First-principles data

* orthorhombic CuPd₃O₄ (space group Pmna), pair: Cu Pd: a learned potential cost of the cheapest exchange of two atoms by a learned potential, in cells that it relaxed and DFT didn't 0.09 eV, height of the lowest other order in the smallest cells, or in any if it lies clearly below the crystal, by a learned potential, in cells that it relaxed and DFT didn't 1 meV per atom